Computed values

AlCaF6Li (#162) / vdW-DF / unit-cell volume (18 atoms) 230.4 Å³
YNiTiS5 (Pbam) / r²SCAN+rVV10 / unit-cell volume (32 atoms) 614.1 Å³
IrNiRaSe6 (#187) / r²SCAN (remark: doubtful: the cell's symmetry or starting geometry may have kept it from a lower structure) / unit-cell volume 240.9 Å³ / number of atoms in the cell 9
AlCrN2Zr4 (#187) / r²SCAN (remark: doubtful) / unit-cell volume 125.9 Å³ / number of atoms in the cell 8